1. NiAg2CuO4 (P2/m): GGA-PBEsol (remark: doubtful) cell volume V (8 atoms) 90.99 Å³
2. AuGaSn (P-6m2, no. 187): r2SCAN meta-GGA cell volume V 127.9 Å³, number of formula units Z 2, volume per atom 21.32 Å³
3. RhC4N2H4Br2 (Cmmm): r2SCAN+rVV10 cell volume V (26 atoms) 323.5 Å³, volume per atom 12.44 Å³
4. ZrTaSi (I4/mmm): PET-MAD-S 1.6 (machine-learned potential) cell volume V (12 atoms) 218.0 Å³
5. Cs5Sr2Sb3 (I4/mmm, no. 139): SevenNet-l3i5 (machine-learned potential) cell volume V (20 atoms) 1011 Å³
6. MnWF6 (R-3): GGA-PBE cell volume V (hexagonal axes) 396.1 Å³, number of atoms in the cell 24
7. Zr6NiIn2 (P-62m): SevenNet-l3i5 (machine-learned potential) cell volume V 196.4 Å³, number of formula units Z 1
8. InGaS2 (P-6m2, no. 187): PBE+D3(BJ) cell volume V (8 atoms) 190.1 Å³
9. ZnAlON (Pmm2): r2SCAN meta-GGA cell volume V 44.08 Å³, number of atoms in the cell 4, volume per atom 11.02 Å³
10. V2MoO7 (Fmmm, no. 69): r2SCAN+U+rVV10 cell volume V (Z = 12) 1466 Å³, volume per atom 12.22 Å³
11. Zn2HfSiO6 (R3): MACE-MPA-0 (machine-learned potential) cell volume V (hexagonal axes, 30 atoms) 317.0 Å³, volume per atom 10.57 Å³
12. RbTaCl6 (R-3m, no. 166): HSE06 hybrid DFT (remark: doubtful: two programs disagree under PBEsol) cell volume V (hexagonal axes, Z = 3) 755.8 Å³, volume per atom 31.49 Å³
13. Ni2CuIn3 (Cmmm, no. 65): DFT-LDA cell volume V 198.9 Å³, number of formula units Z 2
14. BaInP (P4/nmm, no. 129): r2SCAN meta-GGA cell volume V (6 atoms) 200.4 Å³
15. Sn2Sb2Te3Se2 (P-3m1): r2SCAN+rVV10 cell volume V 269.9 Å³, number of formula units Z 1
16. rhombohedral perovskite CsGeI3: HSE06 hybrid DFT cell volume V (hexagonal axes, 15 atoms) 632.7 Å³, volume per atom 42.18 Å³
17. PdCd4 (Im-3m, no. 229): r2SCAN meta-GGA cell volume V 240.0 Å³, number of atoms in the cell 10, volume per atom 24.00 Å³
18. CdZn5Te6 (P-4m2, no. 115): GGA-PBEsol cell volume V 346.6 Å³, number of atoms in the cell 12
19. TiFeCo2 (P4/mmm, no. 123): r2SCAN meta-GGA cell volume V 49.60 Å³, number of atoms in the cell 4
20. V2O5 (I213, no. 199): r2SCAN meta-GGA cell volume V 794.9 Å³, number of atoms in the cell 28, volume per atom 28.39 Å³
21. NaZn2AlTe4 (I-42m, no. 121): optPBE-vdW cell volume V (16 atoms) 518.8 Å³
22. WTeBr4 (I4): r2SCAN+D4 cell volume V (12 atoms) 408.0 Å³
23. CaLa2Zn3 (P4/mmm): PET-OMat-S (machine-learned potential) cell volume V 157.7 Å³, number of formula units Z 1
24. AgTaO3 (R-3c): GGA-PBEsol cell volume V (hexagonal axes) 359.0 Å³, number of formula units Z 6, volume per atom 11.97 Å³